DFT results

r2SCAN gives KCuF6 (C2/m) a mean Bader charge (K) of 0.93 e, a mean Bader charge (Cu) of 1.91 e and a mean Bader charge (F) of -0.47 e.
r2SCAN gives Nb2InC (R3m) a mean Bader charge (Nb) of 1.18 e, a mean Bader charge (In) of -0.49 e and a mean Bader charge (C) of -1.86 e.